Computed values

Q: What does DFT (r2SCAN) give for cubic Sr<sub>3</sub>Rh<sub>4</sub>As<sub>4</sub> (strontium rhodium arsenide) in I-43m?
A: The Rh–As nearest-neighbor distance is 2.37 Å and the Sr–As nearest-neighbor distance is 3.16 Å.

Q: What does r²SCAN+rVV10 give for C2/m tantalum diarsenide (20-1) on an I4/mmm Sr<sub>2</sub>ZnN<sub>2</sub>(110) substrate (remark: this method failed a lab check: work of separation)?
A: The ideal work of separation is 1.10 J/m².

Q: What does DFT (r2SCAN) give for Si(001)/PtSi(001) heterointerface with Al atoms occupying Si sites (at a coverage of 0.84 × 10¹⁴ atoms cm⁻²) (remark: an idealized interface; this method failed its lab check)?
A: The interface segregation energy E<sub>seg</sub> with respect to bulk Si is -2.02 eV, the interface segregation energy with respect to a bulk-like site in PtSi is 0.13 eV and the partition energy ΔE<sub>part</sub> (PtSi − Si) is -2.14 eV.

Task: estimate the DFT (r2SCAN) result for Hf9V4S in P63/mmc.
Answer: V<sub>zz</sub> at the S nucleus -3.17 ×10²¹ V/m², η of the EFG at S 0.00, S quadrupolar coupling constant C<sub>Q</sub> (absolute value) 5.33 MHz and max. NQR freq. (S) 2.66 MHz